At the r²SCAN+rVV10 level, BaGe2Br6 [C2/m] shows an electron band mass of 0.28 m_0. According to DFT-HSE06, a gold-for-ruthenium substitution in intermetallic RuSn₂ [I4/mcm] (sublattice concentration 1/8) has an energy of substitution of 0.08 eV. At the r²SCAN+rVV10 with HSE06 band edges level, Te vacancy in MgCd4Te5 [R3m] (site 3a at 0 0 0.55, in the growth that favours it most) (remark: further charges may be stable) shows a defect formation energy at the valence band maximum (q = +2) of 0.15 eV, a defect formation energy at the valence band maximum (q = 0) of 1.67 eV, a defect formation energy at the valence band maximum (q = -1) of 3.33 eV and a defect formation energy at the valence band maximum (q = -2) of 4.81 eV. At the HSE06 with spin–orbit coupling level, electrons in orthorhombic SiAs2 [Pbam] shows a maximum PF/τ at room temperature with a Seebeck coefficient of at least 100 μV/K in magnitude of 13 ×10¹⁰ W/(m K² s). At the vdW-DF2 level, intermetallic BaNi₃Ag₂ [P6/mmm] (remark: without LO-TO splitting) shows a maximum zone-center phonon frequency (no LO-TO splitting) of 215 cm⁻¹. According to DFT-r2SCAN, AgGeBO₄ [I4̄] has a mh* (ab plane) of 3.0 m_0 and a c-axis hole mass mh,c of 9.1 m_0. According to r²SCAN+U, Ba₃AcMn₂O₈ (barium actinium manganese oxide) [Amm2] has an Ac 5f orbital occupancy per atom of 0.4, a DOS-weighted average of E − EF over occupied Ac 5f states of -3.25 eV, an O 2p orbital occupancy per atom of 5.1 and a DOS-weighted average of E − EF over occupied O 2p states of -2.94 eV. According to DFT-r2SCAN, Ag₂Sc₂PaS₆ (silver scandium protactinium sulfide) [C2/m] has a formation energy relative to the convex hull of 54 meV/atom, a cohesion energy of 4.98 eV per atom, a theoretical density of 4.86 g cm⁻³ and a spin-orbit-corrected formation energy per atom of -1.532 eV per atom. According to DFT-PBEsol, the (110) surface of intermetallic MgIrCoAl [F4̄3m] (12.6-Å-thick slab) has a surface energy σ of 2.10 J/m². According to DFT-r2SCAN, Ca2AuGe [P21/m] has an unscreened free-carrier plasma energy ħω_p of 2.60 eV, a lowest bare plasma energy over all polarisations of 1.58 eV, a lowest plasmon energy of 11.71 eV, a −Re(ε)/Im(ε) at a wavelength of 633 nm of 0.15, a solar absorptivity of the opaque material of 50 % and a visible transmittance T_vis at a film thickness of 10 nm of 33 %. At the r²SCAN+rVV10 level, C₁₁H₁₂O₇S [P2₁/m] shows an electron band mass of 2.30 m_0. According to r²SCAN+rVV10, AgSc₂O₂(PO₄) [P2₁/c] has a calculated energy gap of 3.10 eV. According to DFT-r2SCAN, the (001) surface of CaC2-type ytterbium dicarbide (top layer C, then Yb) has a surface energy σ of 1.03 J/m². At the DFT-r2SCAN level, intermetallic Pd₅ZnAl₂ [I4/mmm] shows a real part of the dielectric function at 633 nm of -9.2 and an ε2 at 633 nm of 16. According to DFT-r2SCAN, intermetallic CaNiAl₅ [P4/mmm] has an interband ε2 at 0.5 eV of 24, an interband ε2 at 0.75 eV of 28, an interband ε2 at 1 eV of 22, an interband ε2 at 1.25 eV of 23, an interband ε2 at 1.5 eV of 30 and an interband ε2 at 2 eV of 26. At the DFT-r2SCAN level, BiSnSbO₆ [P3̄1c] shows a band gap pressure coefficient of 12.3 meV/GPa, a calculated ∂Eg/∂(ln V) of -1.70 eV, a calculated logarithmic volume derivative of the minimum direct bandgap of -1.48 eV and a bulk modulus of elasticity of 138 GPa. At the DFT-r2SCAN level, IrSbAs [P2₁/c] shows an As 4s orbital occupancy per atom of 1.7, a band center ε_4s − E_VBM of occupied As states of -11.37 eV, an As 4p orbital occupancy per atom of 3.5 and a band center ε_4p − E_VBM of occupied As states of -3.77 eV. According to DFT-r2SCAN, YNiRhB₂C [I4̄m2] has a shear modulus G of 86.3 GPa, a modulus of elasticity in tension of 228 GPa, a Poisson coefficient of 0.32, a theoretical density of 6.86 g cm⁻³, a bulk modulus of elasticity of 209 GPa and a universal anisotropy index A^U of 0.69. According to r²SCAN+rVV10, amorphous As5Te50S45 (remark: a learned potential made the glass; its conductivities tend to be high) has a Cahill–Pohl κ_min at room temperature of 0.25 W m⁻¹ K⁻¹, a Cahill–Pohl κ_min(T → ∞) of 0.25 W m⁻¹ K⁻¹, a longitudinal acoustic (LA) sound velocity vLA of 2.20 km s⁻¹ and a shear sound velocity of 1.17 km s⁻¹. At the DFT-r2SCAN level, intermetallic Y₂FeCo₃ [P6₃/mmc] shows a DOS(EF) of 0.84 per eV per atom. According to DFT-r2SCAN, BaZn2Hf2O7 [I4/mmm] has a formation energy relative to the convex hull of 95 meV/atom, a cohesion energy of 6.06 eV per atom, a theoretical density of 8.01 g cm⁻³ and a spin-orbit-corrected formation energy per atom of -2.921 eV per atom. According to DFT-r2SCAN, the (112̄1) surface of La₃WO₆(BO₃) [P6₃] (top layer O, then O₂B and, on the other side, top layer O, then 3 O) has an average surface formation energy of 0.91 J/m² and a directionally averaged mean tensile surface stress f of 1.2 N/m. According to DFT-r2SCAN, RbNdO2 [R-3m] has a frequency of the most intense IR-active phonon of 210 cm⁻¹, an intensity of the strongest IR band of 2127 km/mol, an IR intensity summed over all modes of 2739 km/mol and a maximum polar-mode LO frequency ωLO of 483 cm⁻¹. At the HSE06, of the electrons alone, at long wavelengths level, ZnTi₃O₇ (zinc titanium oxide) [Cc] shows a double refraction of 0.091 and a refractive index n of 2.336.